DFT results

Within PBE, Sc2Ta2GaAs in F222 is found to have a volume of the conventional unit cell of 438.4 Å³, a number of formula units Z of 4 and a volume per atom of 18.27 Å³.

HfNi2Si2 in No. 139 was studied in r2SCAN, where its conventional cell volume (Z = 2) equals 133.5 Å³ and its volume per atom equals 13.35 Å³.

Within PET-OMAD-S (machine-learned potential), Ir3Zn2 in No. 166 is found to have a conventional cell volume (hexagonal axes, Z = 3) of 206.3 Å³.

rock salt ZnS was studied in r2SCAN, where its unit cell volume (Z = 4) equals 129.8 Å³ and its volume per atom equals 16.23 Å³.